At the MS0 level, Nb2Ru (P-3m1) (at 8 GPa) shows a theoretical electronic band gap of 0.00 eV.

At the r²SCAN level, Cr4Mn5 (I4/mmm, no. 139) shows a D(EF) of 0.68 per eV per atom.

At the HSE06 level, C14H15N3 (Cc) shows a theoretical electronic band gap of 4.37 eV.

At the r²SCAN level, La3B2N4 (Immm, no. 71) shows an average on-site harmonic force constant for lanthanum of 159 N/m, an average on-site harmonic force constant for boron of 359 N/m and an average on-site harmonic force constant for nitrogen of 221 N/m.

According to r²SCAN, SrNiIrP2 (I-4m2, no. 119) has a Ni 3d PDOS per atom integrated over occupied states of 8.9, a normalized first moment of the occupied Ni 3d projected density of states about EF of -2.53 eV, an Ir 5d PDOS per atom integrated over occupied states of 8.0, a normalized first moment of the occupied Ir 5d projected density of states about EF of -4.17 eV, a P 3p PDOS per atom integrated over occupied states of 3.9 and a normalized first moment of the occupied P 3p projected density of states about EF of -4.71 eV.

At the r²SCAN level, the (100) facet of Y2Ni2Sn (P4/mbm, no. 127) (film thickness 10.9 Å) shows a near-Fermi-level density of states (DOS, window half-width ≈ 0.2 eV) of 0.508 states/eV per atom.

According to r²SCAN, Lu4Sc2C3S3 (C2/c, no. 15) has an E_form of -1.53 eV per atom.

According to HSE06, a vacancy on the titanium sublattice (VTi) in ordered Zr0.5Ti0.5S2 (C2/m, no. 12) has a (0/−2) level relative to the valence band maximum of 0.76 eV, a (0/−2) level's depth below the conduction band minimum of 0.35 eV, a (−2/−4) level relative to the valence band maximum of 0.96 eV and a (−2/−4) level's depth below the conduction band minimum of 0.16 eV.